{"compound": "Ba3AlO5", "space_group": "No. 140", "method": "DFT (r2SCAN)", "mean atoms-in-molecules (AIM) charge on Ba [e]": 1.56, "mean atoms-in-molecules (AIM) charge on Al [e]": 2.53, "mean atoms-in-molecules (AIM) charge on O [e]": -1.44}
{"compound": "niobium diphosphide", "space_group": "No. 12", "system": "conduction electrons", "method": "HSE06 with spin–orbit coupling", "600 K Seebeck coefficient when doped to 1e+18 carriers per cubic centimeter [μV/K]": 18, "600 K Seebeck coefficient when doped to 1e+19 carriers per cubic centimeter [μV/K]": 13, "600 K Seebeck coefficient when doped to 1e+20 carriers per cubic centimeter [μV/K]": -40, "600 K Seebeck coefficient when doped to 1e+21 carriers per cubic centimeter [μV/K]": -43}
{"compound": "Ag2CdSnSe4", "space_group": "No. 121", "method": "r²SCAN+rVV10", "occupation n_4d per Ag atom": 9.8, "silver 4d band centre (filled states only, valence band top at zero) [eV]": -3.37, "occupation n_4d per Cd atom": 10, "cadmium 4d band centre (filled states only, valence band top at zero) [eV]": -8.57, "occupation n_5s per Sn atom": 1.3, "tin 5s band centre (filled states only, valence band top at zero) [eV]": -8.44}
{"compound": "Ba4S", "space_group": "No. 221", "method": "r²SCAN+rVV10", "occupation n_5p per Ba atom": 6.0, "centroid of the occupied Ba 5p PDOS (EF = 0) [eV]": -14.54, "occupation n_3p per S atom": 5.5, "centroid of the occupied S 3p PDOS (EF = 0) [eV]": -3.62}
{"compound": "Mg3Al2Se6", "space_group": "No. 146", "method": "r²SCAN+rVV10", "11 component of the elastic stiffness tensor in Voigt notation [GPa]": 56.6, "12 component of the elastic stiffness tensor in Voigt notation [GPa]": 24.7, "13 component of the elastic stiffness tensor in Voigt notation [GPa]": 25.0, "33 component of the elastic stiffness tensor in Voigt notation [GPa]": 78.5, "44 component of the elastic stiffness tensor in Voigt notation [GPa]": 15.9, "14 component of the elastic stiffness tensor in Voigt notation [GPa]": -0.1}
{"compound": "Sc5CoAg2", "space_group": "Pbam", "method": "DFT (r2SCAN)", "Sc 3d PDOS at EF (states/eV/Sc atom)": 0.89, "Co 3d PDOS at EF (states/eV/Co atom)": 0.35, "Ag 4d PDOS at EF (states/eV/Ag atom)": 0.074}
{"compound": "film of R-3m CaCN2(11-20) on Fm-3m Rb2O(110), coincidence cell 3", "method": "r²SCAN+rVV10", "ideal work of separation [J m-2]": 1.09, "minimum distance across the interface d_min [Å]": 2.13, "dipole-induced potential shift at the interface [eV]": 1.41}
{"compound": "La2YB10O19(110) surface", "space_group": "No. 5", "system": "terminated by O over BO and, on the other side, terminated by B over 3 O", "method": "DFT (r2SCAN)", "averaged surface energy E_surf [J m-2]": 0.81, "average of the principal surface stresses (mean of both faces, tension positive) [N/m]": 0.4}